Calculated properties

[r2SCAN+D3(BJ)] V2Se (P4/nmm), sheet, 1 layer: cleaving energy = 0.8 J/m2
[PET-OMAD-S+D3(BJ) (machine-learned potential)] NbSe2Br2 (#12), two-dimensional structure, thickness of 2 layers: cleaving energy = 0.5 J/m2
[HSE06+D3] GaTeSiAs (P3m1), sheet, 1 layer: cleaving energy = 0.2 J/m2
[r2SCAN+D3(BJ)] Mo5S7SeTe2 (Cm), sheet, 1 layer: cleaving energy = 0.4 J/m2